Calculated properties

Ga5Al6SbAs10 (Imm2) was studied in HSE06, where its magnetic moment per atom equals 0.00 μB per atom.

CsS$_4$SiY (P2$_1$) was studied in r2SCAN+rVV10, where its average Bader charge of Cs equals 0.84 e, its average Bader charge of Y equals 2.06 e, its average Bader charge of Si equals 2.71 e and its average Bader charge of S equals -1.40 e.

In experiments on unstrained Ge2O7Sc2 (C2/m), the refractive index is 1.847. thortveitite-type Ge$_2$O$_7$Sc$_2$ (C2/m) (+1.5% biaxial strain in the (100) plane) was studied in r2SCAN, where its lowest optical-branch frequency at the BZ center (negative for an imaginary mode) equals -25.76 cm⁻¹, its direction-averaged optical dielectric constant equals 3.576 and its polarization-averaged long-wavelength refractive index equals 1.891.

Ba$_6$Pt$_2$Zn (P$\bar{3}$1m) was studied in r2SCAN, where its shear modulus equals 8.5 GPa, its tensile modulus equals 22.0 GPa, its transverse contraction ratio equals 0.29, its theoretical density equals 5.04 g/cm^3, its bulk modulus equals 17.8 GPa and its universal anisotropy equals 0.12.